With DFT (PBEsol), we obtain for Li₂InAsI₆ (R-3) a unit cell volume (hexagonal axes) of 1054 Å³ and a number of formula units Z of 3.

Calculations on CaBe₂N₂ (I4/mcm) with r²SCAN+D4 yield a unit cell volume of 207.3 Å³ and a number of atoms in the cell of 20.

Calculations on PdNi₃Sn₂Si₂ (Pm) with PET-OMAD-S (machine-learned potential) yield a cell volume V of 120.2 Å³ and a number of formula units Z of 1.

With DFT (PBEsol), we obtain for WMo2AlC2 (P63/mmc) a volume of the unit cell (12 atoms) of 147.4 Å³.

With DFT-LDA, we obtain for B₄P₂AsSb (P-4m2) a unit-cell volume (8 atoms) of 105.3 Å³ and a volume per atom of 13.16 Å³.

Calculations on Cd₂HgS₃ (P3m1) with PBE+D3 yield a conventional cell volume (Z = 1) of 153.2 Å³.

Calculations on Mg₄GaPb (Fd-3m) with DFT (r2SCAN) yield a volume of the unit cell (Z = 16) of 2340 Å³.

With DFT (PBEsol), we obtain for In₃Sc₂Os (P4/mmm) a unit-cell volume of 129.1 Å³, a number of formula units Z of 1 and a volume per atom of 21.51 Å³.